Crystal, Symmetry, Method, Result
AgCu3Al3, I4mm, PBEsol, volume of the conventional unit cell 191.0 Å³; number of atoms in the cell 14
LiCo3Fe7GeO16, No. 160, r2SCAN+U, "conventional cell volume (hexagonal axes, Z = 3) 896.3 Å³"